DFT results

delta-germanium(IV) sulfide, evaluated at temperature T = 600 K by r²SCAN+rVV10 → lattice thermal conductivity (a) 0.93 W/(m K), lattice thermal conductivity (b) 0.93 W/(m K), lattice thermal conductivity (c) 1.2 W/(m K)
Y2ZnAl (space group Fm-3m) by SevenNet-0 (machine-learned potential) → volume 23.4 Å³/atom